DFT results

According to PBEsol, Ta4WN5 (P-6m2, No. 187) has a unit cell volume (10 atoms) of 105.4 Å³ and a volume per atom of 10.54 Å³. According to r2SCAN, lead selenate (I41/a, No. 88) has a unit cell volume (Z = 4) of 344.6 Å³. According to r2SCAN+rVV10, RuRh3In4 (Cmmm) has a unit cell volume (16 atoms) of 259.2 Å³. According to r2SCAN, strontium zinc tantalate (P-3m1, No. 164) has a unit cell volume (Z = 1) of 194.1 Å³. At the PBEsol level, zinc-blende AlP (F-43m) shows a unit cell volume of 163.8 Å³ and a number of formula units Z of 4. At the PET-OMat-S (machine-learned potential) level, NiAs-type PtSn shows a unit cell volume (4 atoms) of 83.21 Å³ and a volume per atom of 20.80 Å³. At the LAK level, GaAl3Sb3As (R3m, No. 160) shows a unit cell volume (hexagonal axes) of 693.8 Å³ and a number of formula units Z of 3. According to PBEsol, Ge5Se6 (C2/m, No. 12) has a unit cell volume (Z = 2) of 481.7 Å³. At the PET-MAD-S 1.6 (machine-learned potential) level, Pb2ZnSe3 (P-3m1, No. 164) shows a unit cell volume of 153.3 Å³ and a number of atoms in the cell of 6. At the PBE level, BaSrHf2O6 (P4/mmm, No. 123) shows a unit cell volume of 146.6 Å³, a number of atoms in the cell of 10 and a volume per atom of 14.66 Å³. According to PET-OMat-S (machine-learned potential), In3PAsSb (P3m1, No. 156) has a unit cell volume of 184.7 Å³, a number of formula units Z of 1 and a volume per atom of 30.79 Å³. At the r2SCAN+rVV10 level, BaInSb (Pnma, No. 62) shows a unit cell volume (Z = 4) of 433.7 Å³. At the r2SCAN level, Ti2HgIBr3 (Cm) shows a unit cell volume (14 atoms) of 424.3 Å³. According to revTPSS, rhombohedral BiI3 (R-3) (remark: it relaxed far from the starting structure) has a unit cell volume (hexagonal axes) of 1362 Å³ and a number of atoms in the cell of 24. At the r2SCAN level, NaCl-type dysprosium monoselenide shows a unit cell volume (8 atoms) of 188.3 Å³ and a volume per atom of 23.54 Å³. According to PBE, barium sulfate (I-42m, No. 121) has a unit cell volume (Z = 2) of 205.9 Å³ and a volume per atom of 17.16 Å³.